First-principles data

Ba₄LaO₁₂Ru₃ (space group Cm, no. 8) by DFT (r2SCAN) -> unit-cell volume (Z = 2) 609.6 Å³, volume per atom 15.24 Å³
F₈K₃Ta (space group P6₃mc, no. 186) by hybrid DFT (HSE06) -> unit cell volume 383.8 Å³, number of formula units Z 2
Al₂C₂Ta (space group C2/c, no. 15) by PET-OMat-S (machine-learned potential) -> unit cell volume (Z = 4) 238.5 Å³
RhZr₄ (space group I4/m, no. 87) by DFT (r2SCAN) -> cell volume 207.6 Å³, number of formula units Z 2, volume per atom 20.76 Å³
ilmenite-type MgGeO3 (space group R-3) by PET-OMat-S (machine-learned potential) -> volume of the unit cell (hexagonal axes, 30 atoms) 303.0 Å³, volume per atom 10.10 Å³
Li2SrSiO4 (space group I-42m) by optB88-vdW -> unit cell volume 180.2 Å³, number of atoms in the cell 16
BaGa₂Li₂Mg₂ (space group R-3m, no. 166) by DFT (PBEsol) -> volume of the conventional unit cell (hexagonal axes) 494.8 Å³, number of formula units Z 3
PbInTe2 (space group R-3m) by r2SCAN+rVV10 -> unit cell volume (hexagonal axes) 382.1 Å³, number of formula units Z 3
CuSbAs2 (space group Pmn21) by DFT (r2SCAN) -> unit cell volume (Z = 2) 193.1 Å³
O₄VZn₂ (space group P4₁22, no. 91) by DFT (r2SCAN) -> unit cell volume (Z = 4) 295.4 Å³
ordered Ba₀.₂₅Sr₀.₇₅SiN₂ (space group Cm, no. 8) by CHGNet 0.3.0 (machine-learned potential) -> unit cell volume (32 atoms) 458.6 Å³
kesterite Cu₂Se₄SnZn (space group I-4, no. 82) by DFT-LDA -> conventional cell volume 354.3 Å³, number of formula units Z 2